Calculated properties

oP32-Ge by r2SCAN meta-GGA → E$_{hull}$ 67 meV per atom, cohesive energy of the solid 3.81 eV per atom, density 5.13 g/cm^3; vs expt.: Ge (Fd-3m): cohesive energy 3.91 eV per atom; Ge (diamond cubic, Fd-3m): density 5.323 g/cm³ (293 K)
AuTlCl$_{5}$ (space group P$\bar{1}$) by r2SCAN+rVV10 → E$_{hull}$ 41 meV per atom, cohesive energy of the solid 2.52 eV per atom, density 4.85 g/cm^3, heat of formation with spin-orbit effects included -0.687 eV per atom
K$_{2}$Se$_{3}$ (space group Cmc2$_{1}$) by r2SCAN+rVV10 → E$_{hull}$ 0.0 meV per atom, cohesive energy of the solid 2.95 eV per atom, density 3.51 g/cm^3; vs expt.: density 3.31 g/cm³ (directly measured, not X-ray density)
Ag3VO4 (space group C2/c) by r2SCAN meta-GGA → E$_{hull}$ 0.0 meV per atom, cohesive energy of the solid 4.34 eV per atom, density 6.30 g/cm^3
FeCO3 (space group C2/c) by r2SCAN+U → E$_{hull}$ 0.0 meV per atom, density 3.93 g/cm^3; vs expt.: FeCO3 (siderite, R-3c): density 3.89 g/cm³
K2Mn(SO4)F3 (space group P21/c) by r2SCAN+U → E$_{hull}$ 0.0 meV per atom, density 2.88 g/cm^3; vs expt.: K2Mn(SO4)F3 (Pbcn): density 2.87 g/cm³ (single crystal, X-ray density)
BiLa$_{2}$AsO$_{6}$ (space group Cmc2$_{1}$) by r2SCAN meta-GGA → E$_{hull}$ 114 meV per atom, cohesive energy of the solid 5.51 eV per atom, density 6.48 g/cm^3, heat of formation with spin-orbit effects included -2.458 eV per atom
FrPH$_{2}$ (space group Pmmn) by r2SCAN+rVV10 → E$_{hull}$ 0.0 meV per atom, density 3.93 g/cm^3, heat of formation with spin-orbit effects included -0.339 eV per atom
Pt$_{3}$MnO$_{6}$ (space group Cmmm) by r2SCAN meta-GGA → E$_{hull}$ 63 meV per atom, cohesive energy of the solid 4.67 eV per atom, density 10.72 g/cm^3, heat of formation with spin-orbit effects included -0.953 eV per atom
NpLiNa$_{2}$Br$_{6}$ (space group R3) by r2SCAN+U → E$_{hull}$ 32 meV per atom, density 4.21 g/cm^3
AlInBa$_{2}$Se$_{5}$ (space group Cmc2$_{1}$) by r2SCAN+rVV10 → E$_{hull}$ 35 meV per atom, cohesive energy of the solid 4.29 eV per atom, density 5.26 g/cm^3
V$_{2}$NpPoO$_{8}$ (space group Cm) by r2SCAN+U (remark: One compound that might be among its lowest competing phases, V2Po4O9 (structure by analogy, space group Pnma, with 120 atoms in its primitive cell), went uncalculated, so the energy above the hull may be too low) → E$_{hull}$ 83 meV per atom